{"formula": "LuHfH4", "sg": "P4/mmm", "xc": "r2SCAN+rVV10", "conventional cell volume (6 atoms) [Å³]": 55.86}
{"formula": "rock-salt YS", "sg": "Fm-3m", "xc": "DFT (PBEsol)", "unit cell volume [Å³]": 162.4, "number of atoms in the cell": 8}
{"formula": "Th3Ni4Si4", "sg": "Immm", "xc": "DFT (r2SCAN)", "conventional cell volume (Z = 2) [Å³]": 389.4, "volume per atom [Å³]": 17.70}
{"formula": "In2TeSe", "sg": "P3m1", "xc": "SevenNet-0+D3(BJ) (machine-learned potential)", "conventional cell volume [Å³]": 516.4, "number of formula units Z": 4}
{"formula": "CsNa5Au2", "sg": "Immm", "xc": "DFT (r2SCAN)", "cell volume V [Å³]": 529.3, "number of formula units Z": 2}
{"formula": "V2Mn3Al", "sg": "P4/mmm", "xc": "DFT (r2SCAN)", "cell volume (6 atoms) [Å³]": 82.86}
{"formula": "La3In2Ge", "sg": "P-3m1", "xc": "hybrid DFT (HSE06)", "cell volume V [Å³]": 174.8, "number of atoms in the cell": 6}
{"formula": "Pb2Zn5SeTe6", "sg": "R3m", "xc": "DFT (PBEsol)", "unit cell volume (hexagonal axes, Z = 3) [Å³]": 1040}
{"formula": "Sr2Ni3", "sg": "Immm", "xc": "AM05", "volume of the unit cell [Å³]": 194.7, "number of formula units Z": 2}
{"formula": "Y4CoAg", "sg": "F-43m", "xc": "DFT (r2SCAN)", "cell volume (Z = 16) [Å³]": 2368}
{"formula": "ZrV3N4", "sg": "Cmmm", "xc": "DFT (PBEsol)", "volume of the conventional unit cell [Å³]": 149.4, "number of formula units Z": 2, "volume per atom [Å³]": 9.339}
{"formula": "Ca2HfGeO6", "sg": "P21/c", "xc": "DFT (r2SCAN)", "cell volume V [Å³]": 230.4, "number of atoms in the cell": 20}
{"formula": "gamma-CuBr", "sg": "F-43m", "xc": "r2SCAN+rVV10", "cell volume (8 atoms) [Å³]": 177.2}
{"formula": "MgCd2O3", "sg": "P-3m1", "xc": "DFT (r2SCAN)", "unit cell volume [Å³]": 70.80, "number of formula units Z": 1, "volume per atom [Å³]": 11.80}
{"formula": "Ba2SrRuSb2O6", "sg": "P-3m1", "xc": "DFT (PBEsol)", "unit cell volume [Å³]": 191.5, "number of formula units Z": 1, "volume per atom [Å³]": 15.96}
{"formula": "BaAl2Ge2", "sg": "I4/mmm", "xc": "DFT (r2SCAN)", "unit cell volume (10 atoms) [Å³]": 237.7, "volume per atom [Å³]": 23.77}